DFT results

1. Ca1 Cr2 O4 (space group Pnma): hybrid HSE06, quasi-harmonic to first order, at constant pressure, with the electrons' part, if any isobaric molar heat capacity at 300 K using the HSE06 hybrid functional 130.2 J/(mol K); vs experimental value: Ca1 Cr2 O4 (phase not stated): heat capacity = 146.65 J/(mol K) (298 K)